First-principles data

crystal	symmetry	theory	orbital magnetic moment of the most magnetic atom (r2SCAN) [μB]
Mn₂CoPo₃	P6₃/mcm	r2SCAN with spin-orbit coupling in second variation	0.057
monoclinic BiCrO₃	-	r2SCAN with spin-orbit coupling in second variation	-0.035
L10 CoNi	-	r2SCAN with spin-orbit coupling in second variation	0.073
Mn4Co2Po	Cmcm	r2SCAN with spin-orbit coupling in second variation	0.040